First-principles data

r2SCAN+rVV10 predicts that LaZn5 (10-10) on Er2O2Se (0001) (remark: this method failed a lab check: work of separation) has an ideal work of separation (W_sep) of 0.95 J/m^2. vdW-DF-cx predicts that LaSiAl (P6_3/mmc, no. 194) (on the lattice of LaGaAl) (remark: doubtful) has a density of states within about 0.2 eV of the Fermi energy of 0.302 states/eV per atom. HSE06 predicts that GaAlVF6 (P312) has a largest magnitude of the magnetisation integrated over one V-centred atomic sphere of 2.29 μB. r2SCAN with the gap of HSE06, with independent particles predicts that GaSbS3 (Cmc2_1, no. 36) has a largest principal refractive index in the long-wavelength limit of 3.28 and an effective single-oscillator energy of 4.1 eV.